Simulation summary

Crystal	Symmetry	Method	Remark	Total spin moment [μB/formula unit]
orthorhombic chromium niobate	No. 63	SCAN	not the ground state	3.0
hexagonal Ti5CuSb3	No. 193	r²SCAN	-	0.00
LaRuSiO5	R-3m	r²SCAN	the magnetic order is undecided	1.00
trigonal Sr5Pt2CuAgSb4Cl2	No. 156	r²SCAN+rVV10	-	0.00
monoclinic LiCoP2O7	No. 4	r²SCAN+U	-	0.00
trigonal LaPd2O6	No. 162	r²SCAN	-	1.0
orthorhombic Mn3NiIr4	No. 47	r²SCAN	-	3.67
rhombohedral Co2Fe3AlO8	No. 160	r²SCAN+U	-	15.00
rhombohedral Ru2CoNi2Al3	No. 160	HSE	doubtful: the run may have ended in a false, metastable or unconverged electronic or spin state; another spin order may be lower	3.64
hexagonal PaRhAs	No. 194	r²SCAN	-	0.97
half-Heusler ErNiSb	F-43m	LDA	other calculations of this phase find no net moment	2.77
Ca6AlFeO2	Fm-3m	LDA (VWN)	doubtful; another spin order may be lower	2.17